compound; space group; functional; result
HfCrCSi; R3m; PET-OMat-S (machine-learned potential); unit cell volume (hexagonal axes, 12 atoms) 159.1 Å³
AuBr6Cs2Mn; I4/mmm, no. 139; r²SCAN+U+rVV10; "unit cell volume 638.4 Å³; number of formula units Z 2"
RhAu3Sb2; P2/m; r²SCAN+rVV10; "unit cell volume 1544 Å³; number of formula units Z 13"
Ag2Ca2F2SeTe; P4mm, no. 99; r2SCAN meta-GGA; "unit cell volume 156.6 Å³; number of formula units Z 1"